YInSe$_2$ (R$\bar{3}$m, no. 166) / optPBE-vdW / conventional cell volume (hexagonal axes, 12 atoms): 351.9 Å³
La$_4$BiSe$_3$ (R$\bar{3}$m, no. 166) / r2SCAN meta-GGA / unit cell volume (hexagonal axes): 731.3 Å³ / number of formula units Z: 3
SrAg$_2$MnV$_2$O$_8$ (C2/c, no. 15) / r2SCAN+U / unit-cell volume: 754.9 Å³ / number of atoms in the cell: 56
Sn$_2$AsS (R$\bar{3}$m, no. 166) / BEEF-vdW / conventional cell volume (hexagonal axes, Z = 3): 303.2 Å³
CuW8N12 (P312) / r2SCAN meta-GGA / cell volume V (Z = 1): 221.8 Å³
SrH2SnO2BrCl (Cm) / AM05 / cell volume (16 atoms): 294.9 Å³
2H delafossite CuAlO$_2$ / GGA-PBE / unit cell volume: 82.25 Å³ / number of formula units Z: 2
α-V$_4$As$_3$ / r2SCAN meta-GGA / cell volume (Z = 8): 859.6 Å³ / volume per atom: 15.35 Å³
Ta₂WCN₂ (Pm) / PET-OMat-S (machine-learned potential) / unit-cell volume: 65.10 Å³ / number of formula units Z: 1 / volume per atom: 10.85 Å³
Mg3Zn5S8 (Pm) / MACE-MPA-0+D3(BJ) (machine-learned potential) / unit cell volume: 334.9 Å³ / number of formula units Z: 1
PtSn$_4$ (Ccce, no. 68) / GGA-PBEsol / cell volume (Z = 4): 467.8 Å³
Tl$_2$HgGeSe$_4$ (I$\bar{4}$2m, no. 121) / r2SCAN+rVV10 / unit cell volume: 432.6 Å³ / number of formula units Z: 2
ScAl$_7$N$_8$ (Cm, no. 8) / r2SCAN meta-GGA / unit cell volume: 347.8 Å³ / number of atoms in the cell: 32
C$_{20}$H$_{15}$N$_2$OP (P$\bar{1}$, no. 2) / r2SCAN+rVV10 / unit-cell volume: 799.5 Å³ / number of atoms in the cell: 78
Ti$_3$MoC$_3$ (Cmcm, no. 63) / r2SCAN meta-GGA / unit cell volume (28 atoms): 315.0 Å³ / volume per atom: 11.25 Å³
ReAlSi (Cmcm, no. 63) / r2SCAN meta-GGA / unit-cell volume: 161.4 Å³ / number of atoms in the cell: 12
Ca$_3$Se$_2$Te (P$\bar{3}$m1, no. 164) / DFT-LDA / cell volume: 157.1 Å³ / number of atoms in the cell: 6 / volume per atom: 26.19 Å³
SrNbO$_3$ (Cmcm, no. 63) / MACE-MPA-0 (machine-learned potential) / cell volume V: 264.9 Å³ / number of formula units Z: 4
γ-TiAl (P4/mmm, no. 123) / GGA-PBEsol / conventional cell volume: 31.53 Å³ / number of atoms in the cell: 2
InAl4GaN6 (Cm) / GGA-PBE / cell volume (Z = 2): 279.4 Å³
Cd2TeCl2 (P-3m1) / DFT-LDA / unit-cell volume (Z = 1): 122.2 Å³
RuBi4Br2 (C2/m) / r2SCAN+rVV10 / unit cell volume (Z = 4): 879.8 Å³
Ca$_4$In$_2$N (I4$_1$/amd, no. 141) / r2SCAN meta-GGA / unit-cell volume: 695.8 Å³ / number of atoms in the cell: 28
SrCu$_2$Sb$_2$ (P4/nmm, no. 129) / PET-OMat-S (machine-learned potential) / unit cell volume: 228.0 Å³ / number of formula units Z: 2